Task: estimate the r2SCAN meta-GGA result for MoNb (space group Pm3̄m, No. 221).
Answer: unit cell volume 33.71 Å³ and number of atoms in the cell 2

Task: estimate the DFT (PBEsol) result for Al₂PAs (space group R3m, No. 160).
Answer: unit cell volume (hexagonal axes) 259.9 Å³ and number of formula units Z 3